{"formula": "Ca2MnPt2", "sg": "Immm", "xc": "r²SCAN", "cell volume [Å³]": 214.7, "number of atoms in the cell": 10}
{"formula": "NaCrTe2", "sg": "Fd-3m", "xc": "r²SCAN", "cell volume [Å³]": 1661, "number of atoms in the cell": 64, "volume per atom [Å³]": 25.95}
{"formula": "CaAg2Se2", "sg": "P-3m1", "xc": "GGA-PBEsol", "cell volume (Z = 1) [Å³]": 111.0}
{"formula": "K2HgS2", "sg": "Pbcm", "xc": "r²SCAN", "cell volume (20 atoms) [Å³]": 618.6}
{"formula": "CaLaSb2", "sg": "R-3m", "xc": "r²SCAN", "cell volume (hexagonal axes) [Å³]": 408.4, "number of atoms in the cell": 12}
{"formula": "Bi4S2TeSeCl4", "sg": "Cm", "xc": "r2SCAN+D3(BJ)", "cell volume (24 atoms) [Å³]": 714.0, "volume per atom [Å³]": 29.75}
{"formula": "Sc2Zr2Ta7C9", "sg": "R-3m", "xc": "r²SCAN", "cell volume (hexagonal axes, Z = 3) [Å³]": 753.0}
{"formula": "Ti2Ni2PtSi", "sg": "P21/m", "xc": "PET-OMat-S (machine-learned potential)", "cell volume [Å³]": 168.4, "number of formula units Z": 2}
{"formula": "LaAg2Si2", "sg": "Fmmm", "xc": "HSE06", "cell volume [Å³]": 395.2, "number of atoms in the cell": 20}
{"formula": "ZrZnInAl", "sg": "Pmmm", "xc": "MS-B86bl", "cell volume (Z = 1) [Å³]": 73.39, "volume per atom [Å³]": 18.35}
{"formula": "Ti3Pt3Ga2B", "sg": "Amm2", "xc": "PET-OMat-S (machine-learned potential)", "cell volume [Å³]": 264.1, "number of atoms in the cell": 18, "volume per atom [Å³]": 14.67}
{"formula": "B2 YZn", "sg": "Pm-3m", "xc": "r²SCAN", "cell volume (2 atoms) [Å³]": 45.18}